Simulation summary

r2SCAN+rVV10 shifted to the HSE06 gap gives beta-diarsenic tritelluride in R-3m an ordinary refractive index at 589 nm of 5.07 and a n (E ∥ c, λ = 589 nm) of 6.07. Measurements on As2Te3 (phase not stated) find a refractive index of 3.8 (film, wavelength 1-8 um). r2SCAN+U shifted to the HSE06 gap predicts that KLiUBr6 in P-31c has an ordinary refractive index at 589 nm of 1.79 and a n (E ∥ c, λ = 589 nm) of 1.77. r2SCAN shifted to the HSE06 gap predicts that Na6PbO5 in I4mm has an ordinary refractive index at 589 nm of 1.89 and a n (E ∥ c, λ = 589 nm) of 1.85. r2SCAN shifted to the HSE06 gap predicts that K2Na2F5 in C2/m has a n(589 nm) at 57° from c of 1.37, a refractive index n along [010] at λ = 589 nm of 1.38 and a principal refractive index at 589 nm (29° from a) of 2.41. r2SCAN+rVV10 shifted to the HSE06 gap gives Cr2SeSBr2 in Pmm2 a refractive index along the a axis at 589 nm of 3.01, a refractive index n along [010] at λ = 589 nm of 2.32 and a n (E ∥ c, λ = 589 nm) of 2.73. r2SCAN+rVV10 shifted to the HSE06 gap gives Cs4Pm3HoS8 in R-3m an ordinary refractive index at 589 nm of 2.32 and a n (E ∥ c, λ = 589 nm) of 2.23. r2SCAN+rVV10 shifted to the HSE06 gap predicts that NaAgCdSe2 in P3m1 has an ordinary refractive index at 589 nm of 2.66 and a n (E ∥ c, λ = 589 nm) of 2.71. r2SCAN+U shifted to the HSE06 gap gives Na2PbUF8 in Pmmm a refractive index along the a axis at 589 nm of 1.60, a refractive index n along [010] at λ = 589 nm of 1.57 and a n (E ∥ c, λ = 589 nm) of 1.60. r2SCAN shifted to the HSE06 gap predicts that ordered Cs0.5Rb0.5C in Pnma has a refractive index along the a axis at 589 nm of 1.68, a refractive index n along [010] at λ = 589 nm of 1.84 and a n (E ∥ c, λ = 589 nm) of 1.69. r2SCAN+rVV10 shifted to the HSE06 gap gives RaMn2Sb2 in I4/mmm an ordinary refractive index at 589 nm of 3.79 and a n (E ∥ c, λ = 589 nm) of 4.52. r2SCAN+rVV10 shifted to the HSE06 gap predicts that Sr2SnSe4 in P21/m has a principal refractive index at 589 nm (4° from a) of 2.56, a refractive index at 589 nm nearly normal to the ab plane of 2.60 and a refractive index n along [010] at λ = 589 nm of 2.68. r2SCAN+U+rVV10 shifted to the HSE06 gap predicts that Na3Tl3MnCl8 in R-3m has an ordinary refractive index at 589 nm of 1.84 and a n (E ∥ c, λ = 589 nm) of 1.92.